DFT results

Formula & Space group & Method & ΔE$_{f}$ [eV/atom] \\
\hline
TiHg & P4/mmm & DFT-r2SCAN & -0.13 \\
MgWRh2 & P4/mmm & DFT-HSE06 & -0.41 \\
K$_{2}$TiSnCl$_{8}$ & P2/m & r²SCAN+rVV10 & -1.81 \\
Gd$_{2}$Ir$_{3}$Al$_{9}$ & Cmcm & DFT-r2SCAN & -0.92 \\